First-principles data

We ran r2SCAN with HSE06 band edges on the P_Al defect in In₃AlP₄ (space group No. 215) and found that its emission bandwidth at 300 K for hole capture by a center of charge +1 is 0.29 eV.

When the O_Se defect in orthorhombic germanium selenide is calculated with r2SCAN+rVV10 with HSE06 band edges, the emission bandwidth at 300 K for hole capture by a center of charge -2 is 0.35 eV.